Within r2SCAN+SOC, W₂MoSi₆ (space group Fmmm, no. 69) is found to have a unit cell volume of 482.2 Å³ and a number of atoms in the cell of 36.
InPb4Te5 (space group I4/mmm) was studied in GGA-PBEsol, where its conventional cell volume (20 atoms) equals 653.9 Å³.
BeMg₃Se₄ (space group I-42m, no. 121) was studied in PBEsol+D3(BJ), where its unit-cell volume equals 364.8 Å³ and its number of formula units Z equals 2.
WReB (space group P4/mbm, no. 127) was studied in r²SCAN, where its unit cell volume (Z = 4) equals 142.3 Å³.
MnFeCo₄Ge₂ (space group R-3m, no. 166) was studied in r²SCAN, where its volume of the conventional unit cell (hexagonal axes) equals 276.5 Å³ and its number of atoms in the cell equals 24.
Li₂InPb (space group Fm-3m, no. 225) was studied in GGA-PBEsol, where its volume of the conventional unit cell equals 321.9 Å³ and its number of formula units Z equals 4.
ScInSe₂ (space group R-3m, no. 166) was studied in HSEsol, where its unit cell volume (hexagonal axes, Z = 3) equals 295.3 Å³ and its volume per atom equals 24.61 Å³.
Within rVV10, V₃Te₄Se₂ (space group P3m1, no. 156) is found to have a unit cell volume (9 atoms) of 227.8 Å³.
Within LDA, Pb₃C₂Ge (space group P3m1, no. 156) is found to have a volume of the conventional unit cell (12 atoms) of 246.6 Å³.
Within r²SCAN, Mg₂PtH₄ (space group Fmmm, no. 69) is found to have a volume of the conventional unit cell (28 atoms) of 248.9 Å³.
GeSiCSn (space group R3m, no. 160) was studied in GGA-PBE, where its unit cell volume (hexagonal axes, Z = 3) equals 228.7 Å³.
Within r²SCAN, Cs4Hg3ZnIn2Al2Te12 (space group C2) is found to have a unit-cell volume of 3809 Å³ and a number of formula units Z of 4.